Cs$_{2}$Rb$_{3}$SnP$_{3}$ (cesium rubidium tin phosphide) in P2$_{1}$/c, temperature: 300 | Boltzmann equation in r2SCAN+rVV10 | mean lattice thermal conductivity at 300 K by the Boltzmann equation in r2SCAN 0.39 W/(m K) | lattice thermal conductivity in its worst direction at 300 K by the Boltzmann equation in r2SCAN 0.37 W/(m K) | ratio of the best direction's lattice thermal conductivity to the worst's at 300 K by the Boltzmann equation in r2SCAN 1.12 | mean width of the phonons, as a share of their frequency, in r2SCAN with dispersion forces at 300 K 4.2 % | share of the lattice thermal conductivity that is tunnelling between modes in r2SCAN with dispersion forces at 300 K 37 %